First-principles data

HfNbMn4 (P-3m1) by r²SCAN => conventional cell volume (12 atoms) 183.0 Å³, volume per atom 15.25 Å³
Hf2TiGeO8 (Cmmm) by SG4 => conventional cell volume 267.0 Å³, number of formula units Z 2
Pb4Sn11MoTe16 (I4/mmm) by r2SCAN+rVV10 => conventional cell volume 2038 Å³, number of atoms in the cell 64
CdAsP (I2_12_12_1) by r²SCAN => conventional cell volume 286.4 Å³, number of formula units Z 4
Rb3Ag3Sb2 (R-3m) by PET-OMat-S (machine-learned potential) => conventional cell volume (hexagonal axes, Z = 3) 850.7 Å³
SnSi3 (P2/m) by PET-MAD-S 1.6 (machine-learned potential) => conventional cell volume 187.7 Å³, number of atoms in the cell 8
Ga2YBN4 (Cm) by GGA-PBEsol => conventional cell volume 181.4 Å³, number of atoms in the cell 16, volume per atom 11.34 Å³
Hg2ZnCd7S4Se6 (Cm) by PET-OMAD-S (machine-learned potential) => conventional cell volume 1050 Å³, number of atoms in the cell 40
Mg3CdF8 (P2/m) by SevenNet-l3i5 (machine-learned potential) => conventional cell volume 300.2 Å³, number of formula units Z 2
V5Tl (Cmmm) by GGA-PBEsol => conventional cell volume 172.0 Å³, number of atoms in the cell 12, volume per atom 14.33 Å³
GaAl3P2As2 (Amm2) by PET-OMat-S (machine-learned potential) => conventional cell volume 354.8 Å³, number of atoms in the cell 16
CsSeS3 (C2) by r2SCAN+rVV10 => conventional cell volume (20 atoms) 647.0 Å³, volume per atom 32.35 Å³